Calculated properties

LaMgPdSi2 [I-4m2] / r2SCAN / interband part of Im ε(ω) at a photon energy of 0.5 eV 3.5 / interband part of Im ε(ω) at a photon energy of 0.75 eV 17 / interband part of Im ε(ω) at a photon energy of 1 eV 36 / interband part of Im ε(ω) at a photon energy of 1.25 eV 21 / interband part of Im ε(ω) at a photon energy of 1.5 eV 17 / interband part of Im ε(ω) at a photon energy of 2 eV 15
MgIn₃Sn₄ [P4/mmm] / r2SCAN / interband part of Im ε(ω) at a photon energy of 3 eV 7.4 / interband part of Im ε(ω) at a photon energy of 5 eV 1.5
Sc₄AsTe₃ [I4/mmm] / r2SCAN / interband part of Im ε(ω) at a photon energy of 3 eV 8.0 / interband part of Im ε(ω) at a photon energy of 5 eV 8.2
Pu₃Al [Pm3̄m] / r2SCAN / interband part of Im ε(ω) at a photon energy of 3 eV 13 / interband part of Im ε(ω) at a photon energy of 5 eV 7.5
Mg₈RuIr₂ [Immm] / r2SCAN / interband part of Im ε(ω) at a photon energy of 0.5 eV 58 / interband part of Im ε(ω) at a photon energy of 0.75 eV 43 / interband part of Im ε(ω) at a photon energy of 1 eV 28 / interband part of Im ε(ω) at a photon energy of 1.25 eV 23 / interband part of Im ε(ω) at a photon energy of 1.5 eV 23 / interband part of Im ε(ω) at a photon energy of 2 eV 22
SrLaCu₂Sb₂ [P3̄m1] / r²SCAN+rVV10 / interband part of Im ε(ω) at a photon energy of 0.5 eV 8.3 / interband part of Im ε(ω) at a photon energy of 0.75 eV 5.7 / interband part of Im ε(ω) at a photon energy of 1 eV 5.6 / interband part of Im ε(ω) at a photon energy of 1.25 eV 2.3 / interband part of Im ε(ω) at a photon energy of 1.5 eV 8.3 / interband part of Im ε(ω) at a photon energy of 2 eV 16
Sc4MgPd2Zn [R-3m] / r2SCAN / interband part of Im ε(ω) at a photon energy of 3 eV 9.0 / interband part of Im ε(ω) at a photon energy of 5 eV 7.9
ZrNbTe4 [C2/m] / r²SCAN+rVV10 / interband part of Im ε(ω) at a photon energy of 0.5 eV 29 / interband part of Im ε(ω) at a photon energy of 0.75 eV 20 / interband part of Im ε(ω) at a photon energy of 1 eV 17 / interband part of Im ε(ω) at a photon energy of 1.25 eV 12 / interband part of Im ε(ω) at a photon energy of 1.5 eV 8.5 / interband part of Im ε(ω) at a photon energy of 2 eV 6.9
HfCuZn₂ [Cmcm] / r2SCAN / interband part of Im ε(ω) at a photon energy of 0.5 eV 65 / interband part of Im ε(ω) at a photon energy of 0.75 eV 34 / interband part of Im ε(ω) at a photon energy of 1 eV 30 / interband part of Im ε(ω) at a photon energy of 1.25 eV 26 / interband part of Im ε(ω) at a photon energy of 1.5 eV 21 / interband part of Im ε(ω) at a photon energy of 2 eV 13
Ca₄ScTe₅ [I4/mmm] / r²SCAN+rVV10 / interband part of Im ε(ω) at a photon energy of 3 eV 4.3 / interband part of Im ε(ω) at a photon energy of 5 eV 7.6
AuTe₂Se [C2/m] / r²SCAN+rVV10 / interband part of Im ε(ω) at a photon energy of 3 eV 4.8 / interband part of Im ε(ω) at a photon energy of 5 eV 3.7
ZrCuAl [P-62m] / r2SCAN / interband part of Im ε(ω) at a photon energy of 3 eV 13 / interband part of Im ε(ω) at a photon energy of 5 eV 12
CaMgAuAl [Amm2] / r2SCAN / interband part of Im ε(ω) at a photon energy of 0.5 eV 80 / interband part of Im ε(ω) at a photon energy of 0.75 eV 46 / interband part of Im ε(ω) at a photon energy of 1 eV 36 / interband part of Im ε(ω) at a photon energy of 1.25 eV 20 / interband part of Im ε(ω) at a photon energy of 1.5 eV 16 / interband part of Im ε(ω) at a photon energy of 2 eV 18
SrMgInSn₂ [I4̄m2] / r2SCAN / interband part of Im ε(ω) at a photon energy of 3 eV 21 / interband part of Im ε(ω) at a photon energy of 5 eV 4.2
La₄SbP₂O [Cmcm] / r²SCAN+rVV10 / interband part of Im ε(ω) at a photon energy of 3 eV 8.8 / interband part of Im ε(ω) at a photon energy of 5 eV 6.0
TaS₂ [R3̄m] / r²SCAN+rVV10 / interband part of Im ε(ω) at a photon energy of 3 eV 3.1 / interband part of Im ε(ω) at a photon energy of 5 eV 4.7